First-principles data

Formula, Symmetry, Theory, Molar heat capacity C_p at 300 K using a machine-learning force field [J/(mol K)]
Tb₂W₂C₃, C2/m, "PET-OMat, quasi-harmonic to first order, at constant pressure, on a structure that the potential relaxed and DFT didn't", 141.4
MoNi₂B, Cmcm, "a learned potential, quasi-harmonic to first order, at constant pressure, on a structure that the potential relaxed and DFT didn't", 85.6
Y₃Au₃Sb₄, I-43d, "a learned potential, quasi-harmonic to first order, at constant pressure, on a structure that the potential relaxed and DFT didn't", 247
LuNiCd₂, Cmcm, "a learned potential, quasi-harmonic to first order, at constant pressure, on a structure that the potential relaxed and DFT didn't", 99.6
Mo₂GaB₂, Cmmm, "a learned potential, quasi-harmonic to first order, at constant pressure, on a structure that the potential relaxed and DFT didn't", 98.5
MgNi3B, Pm-3m, "PET-OMat, quasi-harmonic to first order, at constant pressure (on a structure that the potential relaxed and DFT didn't)", 106.0
ScNbSnB2, P3m1, "a learned potential, quasi-harmonic to first order, at constant pressure, on a structure that the potential relaxed and DFT didn't", 96.5
PaNi₂, Fd-3m, "PET-OMat, quasi-harmonic to first order, at constant pressure, on a structure that the potential relaxed and DFT didn't", 74.4
tetragonal samarium vanadate (SmVO4), I4₁/amd, "a learned potential, quasi-harmonic to first order, at constant pressure, on a structure that the potential relaxed and DFT didn't", 112.8
ScZr2Sn, Cmcm, "a learned potential, quasi-harmonic to first order, at constant pressure, on a structure that the potential relaxed and DFT didn't", 96.4
Li₂MnZr₂Cl₁₂, P312, "a learned potential, quasi-harmonic to first order, at constant pressure, on a structure that the potential relaxed and DFT didn't", 408
NaZr₃N₄, Pm-3m, "a learned potential, quasi-harmonic to first order, at constant pressure, on a structure that the potential relaxed and DFT didn't", 156.8
Tb₂Rh₂In, Immm, "a learned potential, quasi-harmonic to first order, at constant pressure, on a structure that the potential relaxed and DFT didn't", 123.5
MgRhSn, F-43m, "a learned potential, quasi-harmonic to first order, at constant pressure, on a structure that the potential relaxed and DFT didn't", 71.7
Sm2ThAlC, P4/mmm, "PET-OMat, quasi-harmonic to first order, at constant pressure, on a structure that the potential relaxed and DFT didn't", 117.5
Ti3W2Ga3H, P63/mcm, "a learned potential, quasi-harmonic to first order, at constant pressure, on a structure that the potential relaxed and DFT didn't", 206.1